Computed values

Task: estimate the PET-OMat, harmonic, on a structure that the potential relaxed and DFT didn't result for La2TeO6 (P212121).
Answer: lowest optical phonon at Γ (negative if imaginary) by a learned potential 63 cm⁻¹, highest phonon at Γ without the LO shift by a learned potential 684 cm⁻¹, lowest phonon among the waves that double the cell (negative if imaginary) by a learned potential 40 cm⁻¹, most imaginary phonon (negative, or 0 if there is none) by a learned potential 0 cm⁻¹, top of the phonon spectrum by a learned potential 686 cm⁻¹ and mean phonon frequency by a learned potential 317 cm⁻¹